SrAgSF [P4/nmm] / r2SCAN with HSE06 band edges (remark: The perfect crystal gains by a distortion that a defect or a carrier set off in another calculation, so it is probably unstable at 0 K, and these numbers are for the undistorted form) / n-type Fermi-level limit below the conduction band edge: 1.12 eV
WOBr4 [I4, No. 79] / r2SCAN+rVV10 with HSE06 band edges / n-type Fermi-level limit below the conduction band edge: -1.40 eV